Calculated properties

## orthorhombic Mo3AlB4 (Pmmm)
r2SCAN results
energy of formation: -0.44 eV/atom

## Ca3Mg7Zn2 (R-3m), Ag substituting for Zn, 1 in 8
r2SCAN results
substitution energy: -0.16 eV

## orthorhombic CsAlH2 (Cmcm), (100) face, 5.9 Å film
r2SCAN results
surface electron affinity: 0.86 eV

## BaPd2Al (R-3m)
r2SCAN results
interband ε2 (0.5 eV): 63
interband ε2 (0.75 eV): 44
interband ε2 (1 eV): 22
interband ε2 (1.25 eV): 15
interband ε2 (1.5 eV): 11
interband ε2 (2 eV): 8.0

## Rb3Ag2PbCl9 (P-3m1)
r2SCAN+rVV10 results
permittivity at 633 nm (ε1): -0.09
permittivity at 633 nm (ε2): 1.4

## orthorhombic SmCoGe2 (Cmcm)
r2SCAN results
elastic constant (C44): 59.4 GPa
elastic constant (C55): 40.4 GPa
elastic constant (C66): 52.4 GPa

## rhombohedral ordered NaBa0.5Ca0.5Br3 (R3)
r2SCAN+rVV10 shifted to the HSE06 gap results
refractive index at 589 nm (across c): 1.76
refractive index at 589 nm (along c): 1.75

## rhombohedral Hf2PS2 (R-3m)
r2SCAN+rVV10 results
field gradient Vzz (Hf): -0.57 ×10²¹ V/m²
field gradient's asymmetry (Hf): 0.00
quadrupole coupling size (Hf): 46.3 MHz
highest NQR line (Hf): 9.93 MHz
field gradient Vzz (P): -1.21 ×10²¹ V/m²
field gradient's asymmetry (P): 0.00

## tetragonal Sr2Cu4InGe3 (P-4m2)
r2SCAN results
absorption of a small sphere in water (400 to 700 nm): 27 μm²/μm³
absorption of a small sphere in water (700 to 1350 nm): 5.8 μm²/μm³

## β-Li3TaO4 (C2/c), Li on Ta's site, in the growth that favours it most
r2SCAN with HSE06 band edges results
formation energy with Fermi level at valence band top (charge -4): 14.53 eV

## monoclinic BaPtAuBi2 (P21/m)
r2SCAN+rVV10 results
field gradient Vzz (Ba): 2.14 ×10²¹ V/m²
field gradient's asymmetry (Ba): 0.50
quadrupole coupling size (Ba): 12.2 MHz
highest NQR line (Ba): 6.35 MHz

## tetragonal CoNi8 (I4/mmm)
r2SCAN with spin–orbit coupling results
orbital moments (spins along c, Co): 0.075 μB
orbital moments (spins along a, Co): 0.073 μB

## rhombohedral Sc8C3NS3 (R-3m)
r2SCAN results
states at the Fermi level per eV per atom of its element (Sc 3d): 0.37
states at the Fermi level per eV per atom of its element (C 2p): 0.047
states at the Fermi level per eV per atom of its element (N 2p): 0.007
states at the Fermi level per eV per atom of its element (S 3p): 0.038

## orthorhombic ordered In0.5Al0.5N (Pna21), substitutional C on the N site (C_N), site 4a at 0.1 0.15 0.41
HSE06 results
remark: further charges may be stable
transition level above valence band (+3/+1): 0.54 eV
transition level below conduction band (+3/+1): 2.24 eV
transition level above valence band (+1/0): 0.68 eV
transition level below conduction band (+1/0): 2.10 eV
transition level above valence band (0/-1): 1.31 eV
transition level below conduction band (0/-1): 1.47 eV

## Ba2LaTaO6 (P21/c)
HSE06 results
calculated band gap: 5.11 eV

## monoclinic Ba2AmTaO6 (C2/m)
r2SCAN results
energy above hull: 0.0 meV/atom
cohesive energy: 6.40 eV/atom
density: 8.40 g/cm³
formation energy with spin-orbit coupling: -3.275 eV/atom